Within r2SCAN+rVV10, Cmc21 Ca3Ti2O7(110) deposited on Pmc21 InGaN2(010) [wurtzite (10-10)] is found to have a work of separation of 1.51 J/m^2, a closest atomic contact across the interface of 1.90 angstrom and an interface dipole potential step ΔV of -1.51 eV.
Within r2SCAN+U+rVV10, (NH4)2Ni(SO4)2·6H2O (P21/c) is found to have a total magnetic moment per atom of 0.05 Bohr magnetons per atom.